First-principles data

Formula; Symmetry; Case; Theory; Result
cubic scandium oxide; -; point defect V_Sc; r2SCAN, against HSE06's band edges; donor ionization energy 4.55 eV
rhombohedral Al6PtLa2Si4; R-3m, no. 166; -; r²SCAN; "unscreened Drude plasma frequency ħω_p 3.60 eV; minimum unscreened plasma energy over polarizations 2.01 eV; first (lowest) plasmon energy 14.84 eV; solar absorptivity of the opaque material 50 %; daylight transmission at 10 nm thickness 26 %; width of the energy range where the principal components of Re ε differ in sign 0.00 eV"
orthorhombic Hg2MgSe2S; Cmc21, no. 36; -; r2SCAN and r2SCAN+rVV10; wavenumber of the highest-lying longitudinal polar phonon 377 1/cm
CuMnO2; C2/m; -; harmonic phonons in HSE06 (with PBEsol+U's Born charges); "⟨ωph⟩ (HSE06) 346 1/cm; E_ZPE from HSE06 phonons 64.4 meV atom⁻¹; phonon ω_min over cell-doubling q (HSE06, < 0 if imaginary) 43 1/cm; highest HSE06 phonon frequency 749 1/cm; average O force constant calculated with the HSE06 hybrid functional 239 N/m; centroid of the O partial phonon DOS (HSE06) 474 1/cm"